Computed values

Ca2PI (R-3m) / r2SCAN+rVV10 / magnetic moment per formula unit 0.00 μB
TiMnRh2 (P4/mmm) / DFT (LDA) (remark: other calculations of this phase find no net moment) / magnetic moment 4.75 μB per formula unit
orthorhombic CaHfO3 (Pnma) / DFT-r2SCAN / total magnetic moment 0.00 μB per formula unit
Ir3RhCo6 (P3m1) / DFT-r2SCAN (remark: another spin order may be lower) / net moment per formula unit 12.80 μB
LaSeF (P63/mmc) / DFT-r2SCAN / total magnetic moment 0.00 μB per formula unit
Na2Cu2Si4O11 (P-1) / r2SCAN+U / magnetic moment 0.00 μB/formula unit
AgAlSnS4 (I-4) / r2SCAN+rVV10 / total magnetic moment 0.00 μB/formula unit
KAgO (I4/mmm) / DFT-r2SCAN / magnetic moment 0.00 μB per formula unit
Sc2CoNi3 (P63/mmc) / DFT-r2SCAN / magnetic moment 0.00 μB/formula unit
Mn3Si (Fm-3m) / vdW-DF-cx / total spin moment 1.27 μB per formula unit
Ta4Nb4Ru (I4/mmm) / DFT-r2SCAN / total magnetic moment per formula unit 0.00 μB
Ti3TaAl2C2 (P3m1) / r2SCAN+rVV10 / net magnetic moment 0.00 μB per formula unit